First-principles data

Rh3PtAl4 in Pmmm (under an applied pressure of 3 GPa) was studied in PBEsol+DMFT, where its electronic specific heat coefficient Cel/T equals 4.800 mJ/(mol K²).
Ba4SrAg2 in P21/m was studied in r2SCAN, where its energy above the hull (EAH) equals 57 meV per atom, its crystal binding energy relative to isolated atoms equals 2.35 eV per atom, its total density of states (TDOS) at EF equals 0.91 per eV per atom, its bare Sommerfeld coefficient equals 14.98 mJ/(mol K²) and its mass density equals 4.20 g/cc.